triclinic Ag2 Cl6 K1 Li1 [P1] | r2SCAN+rVV10 | energy above hull 40 meV/atom | cohesive energy 2.90 eV/atom | states at Fermi level 0.10 per eV per atom | unenhanced Sommerfeld coefficient 2.3 mJ/(mol K²) | density 3.23 g/cm³
monoclinic Be2 N6 Si3 Zn1 [Cm] | a learned potential, harmonic, at constant volume, without any electrons' part, on a structure that the potential relaxed and DFT didn't | harmonic heat capacity at 298 K by a learned potential 164 J/(mol K)
hexagonal Al3 Co1 Si2 Ti3 [P-62m] | r2SCAN meta-GGA | energy above hull 79 meV/atom | cohesive energy 4.88 eV/atom | states at Fermi level 0.52 per eV per atom | unenhanced Sommerfeld coefficient 11.07 mJ/(mol K²) | density 4.31 g/cm³
NaSnCl3 [R3c] | r2SCAN+rVV10, harmonic | ratio of the lowest phonon gap's upper edge to its lower (1 if there is no gap) by r2SCAN 1.13 | zero-point energy by r2SCAN 24.6 meV per atom | vibrational entropy at 298 K by r2SCAN 207.0 J/(mol K)